Calculated properties

Calculations on a Mn atom occupying an Al lattice site in aluminum selenide in Cc, monoclinic (Wyckoff position 4a (0.03, 0.25, 0.5)) with r2SCAN+rVV10 with HSE06 band edges yield an emission bandwidth at 300 K for electron capture by a center of charge 0 of 0.28 eV. Calculations on a Sr-site vacancy in α-strontium cyanamide with r2SCAN with HSE06 band edges (remark: further charges may be stable) yield an emission bandwidth at 300 K for electron capture by a center of charge -1 of 0.57 eV. Calculations on a F atom occupying an O lattice site in CaP<sub>4</sub>O<sub>11</sub> in Cmce, orthorhombic (Wyck. 8f, x/a = 0, y/b = 0.13, z/c = 0.4) with r2SCAN with HSE06 band edges yield a PL FWHM (300 K, hole capture, initial charge -1) of 0.92 eV. With r2SCAN with HSE06 band edges, we obtain for interstitial O in magnesite (MgCO3) in R-3c (remark: further charges may be stable) a PL FWHM (300 K, hole capture, initial charge -2) of 0.76 eV. With r2SCAN with HSE06 band edges, we obtain for a Cl atom occupying an O lattice site in WLa<sub>2</sub>O<sub>6</sub> in Pmn2<sub>1</sub>, orthorhombic (Wyckoff position 2a (0, 0.45, 0.54)) (remark: further charges may be stable) a PL FWHM (300 K, hole capture, initial charge 0) of 0.65 eV. Calculations on Zn vacancy in ZnAl2O4 spinel in Fd-3m with r2SCAN with HSE06 band edges yield an emission bandwidth at 300 K for electron capture by a center of charge -1 of 0.77 eV. With DD-RSH-CAM, we obtain for a W atom occupying a Zr lattice site in t-zirconia a PL FWHM (300 K, hole capture, initial charge +1) of 0.76 eV. With HSE, we obtain for a Mo atom occupying a Ta lattice site in orthorhombic tantalum(V) nitride (Wyck. 8f, x/a = 0, y/b = 0.13, z/c = 0.56) a PL FWHM (300 K, hole capture, initial charge 0) of 0.52 eV. With DD-RSH-CAM, we obtain for S on O's site in cubic La2O3 in Ia-3 (remark: further charges may be stable) a PL FWHM (300 K, hole capture, initial charge -1) of 0.57 eV. With r2SCAN with HSE06 band edges, we obtain for Cr on Li's site in Li2GeO3 in Cmc21 (remark: further charges may be stable) an emission bandwidth at 300 K for electron capture by a center of charge +2 of 0.74 eV. Calculations on Sb vacancy in Hf2ZrPt4Sb4 in I-42m (site 4e at 0 0 0.27) with r2SCAN with HSE06 band edges yield an emission bandwidth at 300 K for electron capture by a center of charge 0 of 0.17 eV. With HSE, we obtain for a Cr atom occupying a Cd lattice site in wurtzite cadmium selenide in P6<sub>3</sub>mc, hexagonal an emission bandwidth at 300 K for electron capture by a center of charge +1 of 0.32 eV. Calculations on a Se-site vacancy in Mg<sub>6</sub>SeS<sub>5</sub> in C2/m, monoclinic with r2SCAN with HSE06 band edges yield a PL FWHM (300 K, hole capture, initial charge +1) of 0.54 eV. Calculations on a Mg atom occupying a Sc lattice site in wolframite-type scandium niobate with DD-RSH-CAM (remark: further charges may be stable) yield an emission bandwidth at 300 K for electron capture by a center of charge 0 of 0.81 eV. With DD-RSH-CAM, we obtain for Ta on Ga's site in β-Ga2O3 in C2/m (site 4i at 0.34 0 0.19) (remark: further charges may be stable) a PL FWHM (300 K, hole capture, initial charge +1) of 0.74 eV. With r2SCAN with HSE06 band edges, we obtain for a Pr atom occupying a Nb lattice site in NbO<sub>5</sub>As in P4/n, tetragonal an emission bandwidth at 300 K for electron capture by a center of charge -1 of 0.79 eV.